Calculated properties

monoclinic Cs$_2$ScBiTe$_4$ in P2/m was studied in PET-MAD-S 1.6 (machine-learned potential), where its unit cell volume (8 atoms) equals 310.2 Å³.

Within PBEsol, monoclinic CuBTeSe in Cc is found to have a volume of the conventional unit cell (16 atoms) of 301.0 Å³.